According to DFT-PBE, B2 NiGa (space group Pm-3m) has a cell volume of 24.89 Å³, a number of atoms in the cell of 2 and a volume per atom of 12.45 Å³.

At the DFT-r2SCAN level, MnPt₄Co₃Ni (space group No. 44) shows a cell volume V (18 atoms) of 240.4 Å³ and a volume per atom of 13.36 Å³.

According to DFT-r2SCAN, YMn₂H₄ (space group No. 88) has a cell volume (Z = 4) of 273.8 Å³.

At the DFT-r2SCAN level, Rh2HfSn (space group I4/mmm) shows a unit cell volume (Z = 2) of 133.4 Å³ and a volume per atom of 16.68 Å³.